DFT results

Ba3(BO3)2 in R-3c, electrons | r2SCAN + SOC | highest power factor over relaxation time (300 K) 20 ×10¹⁰ W/(m K² s) | highest power factor over relaxation time (600 K) 39 ×10¹⁰ W/(m K² s) | highest power factor over relaxation time (900 K) 49 ×10¹⁰ W/(m K² s)
Cu2GaBSe4 in I-4, electrons in the conduction band | r2SCAN + SOC | highest power factor over relaxation time (300 K) 4.1 ×10¹⁰ W/(m K² s) | highest power factor over relaxation time (600 K) 15 ×10¹⁰ W/(m K² s) | highest power factor over relaxation time (900 K) 30 ×10¹⁰ W/(m K² s)
BaBiAlS4 in P21/m, electrons | r2SCAN + SOC | highest power factor over relaxation time (300 K) 13 ×10¹⁰ W/(m K² s) | highest power factor over relaxation time (600 K) 15 ×10¹⁰ W/(m K² s)
SrScSi4N7 in P63mc, holes | r2SCAN + SOC | highest power factor over relaxation time (300 K) 21 ×10¹⁰ W/(m K² s) | highest power factor over relaxation time (600 K) 31 ×10¹⁰ W/(m K² s) | highest power factor over relaxation time (900 K) 39 ×10¹⁰ W/(m K² s)
MgHfNi2Bi2 in I-42d, hole carriers | HSE06 + SOC | highest power factor over relaxation time (300 K) 4.3 ×10¹⁰ W/(m K² s) | highest power factor over relaxation time (600 K) 15 ×10¹⁰ W/(m K² s) | highest power factor over relaxation time (900 K) 30 ×10¹⁰ W/(m K² s)
ordered Sn0.5Ge0.5S in Pmc21, hole carriers | HSE06 + SOC | highest power factor over relaxation time (with a coefficient of at least 100 microvolt per K, 300 K) 3.3 ×10¹⁰ W/(m K² s)
KH4F5 in I41/a, electrons | r2SCAN + SOC | highest power factor over relaxation time (300 K) 3.4 ×10¹⁰ W/(m K² s) | highest power factor over relaxation time (600 K) 9.4 ×10¹⁰ W/(m K² s) | highest power factor over relaxation time (900 K) 17 ×10¹⁰ W/(m K² s)
ordered Hg0.25Cd0.75Te in P-43m, hole carriers | HSE06 + SOC | highest power factor over relaxation time (with a coefficient of at least 100 microvolt per K, 900 K) 30 ×10¹⁰ W/(m K² s)
CuTaO3 in C2/m, electrons in the conduction band | HSE06 + SOC | highest power factor over relaxation time (300 K) 13 ×10¹⁰ W/(m K² s) | highest power factor over relaxation time (600 K) 12 ×10¹⁰ W/(m K² s) | highest power factor over relaxation time (900 K) 9.9 ×10¹⁰ W/(m K² s)
C4H6ClLiN2 in Pca21, holes | r2SCAN + SOC | highest power factor over relaxation time (300 K) 13 ×10¹⁰ W/(m K² s) | highest power factor over relaxation time (600 K) 16 ×10¹⁰ W/(m K² s) | highest power factor over relaxation time (900 K) 15 ×10¹⁰ W/(m K² s)
Na2ZnGe2S6 in Cc, electrons in the conduction band | HSE06 + SOC | highest power factor over relaxation time (300 K) 8.7 ×10¹⁰ W/(m K² s) | highest power factor over relaxation time (600 K) 17 ×10¹⁰ W/(m K² s) | highest power factor over relaxation time (900 K) 21 ×10¹⁰ W/(m K² s)
SrB4O6F2 in P-1, hole carriers | r2SCAN + SOC (remark: The holes are so heavy that they may hop rather than move in bands, which the calculation assumes) | highest power factor over relaxation time (300 K) 6.9 ×10¹⁰ W/(m K² s) | highest power factor over relaxation time (600 K) 5.4 ×10¹⁰ W/(m K² s) | highest power factor over relaxation time (900 K) 4.9 ×10¹⁰ W/(m K² s)
Ba2PdF6 in Cmce, electrons in the conduction band | r2SCAN + SOC (remark: The electrons are so heavy that they may hop rather than move in bands, which the calculation assumes) | highest power factor over relaxation time (300 K) 3.7 ×10¹⁰ W/(m K² s) | highest power factor over relaxation time (600 K) 2.3 ×10¹⁰ W/(m K² s) | highest power factor over relaxation time (900 K) 1.6 ×10¹⁰ W/(m K² s)
M-YTaO4 in C2/c, electrons in the conduction band | r2SCAN + SOC | highest power factor over relaxation time (300 K) 15 ×10¹⁰ W/(m K² s) | highest power factor over relaxation time (600 K) 30 ×10¹⁰ W/(m K² s) | highest power factor over relaxation time (900 K) 36 ×10¹⁰ W/(m K² s)
Ag2CuPO4 in P1, hole carriers | r2SCAN + SOC (remark: The undoped crystal's own electrons and holes change the coefficient by 10 μV/K or more up to 10¹⁹ per cm³ at 600 K and up to 10²⁰ at 900 K, and the second set's often at heavier doping and lower temperature too. Those values, of which some even have their sign reversed, hang on the gap, and on giving electrons and holes the same relaxation time. r2SCAN usually makes a gap too narrow. HSE06 gives these bands a gap of 1.60 eV) | highest power factor over relaxation time (300 K) 11 ×10¹⁰ W/(m K² s) | highest power factor over relaxation time (600 K) 23 ×10¹⁰ W/(m K² s) | highest power factor over relaxation time (900 K) 27 ×10¹⁰ W/(m K² s)
Ba2SrTe3 in P-3m1, hole carriers | HSE06 + SOC | highest power factor over relaxation time (300 K) 5.8 ×10¹⁰ W/(m K² s) | highest power factor over relaxation time (600 K) 15 ×10¹⁰ W/(m K² s)